Simulation summary

r²SCAN with HSE06 band edges gives α-Ga2O3(0001) covered by Os (remark: this method failed its lab check) an electron injection barrier of 0.42 eV and a hole injection barrier of 4.21 eV.